DFT results

Al1 As2 B1 (P-4m2, #115)
functional: PBEsol
modulus of rigidity (Hill average): 61.50 GPa
E_Hill: 152.0 GPa
single-crystal elastic constant C11: 185.7 GPa
single-crystal elastic constant C12: 27.60 GPa
single-crystal elastic constant C13: 62.80 GPa

Ca2 N2 Y1 (P-3m1, #164)
functional: optB86b-vdW
formation energy per atom: -1.3 eV atom⁻¹

Pb2SiO3(TeO3) (Pmc21)
functional: r²SCAN
average volume per atom: 18 A^3/atom

S1 Se7 Sn4 (P1, #1)
functional: r²SCAN
average volume per atom: 32 A^3/atom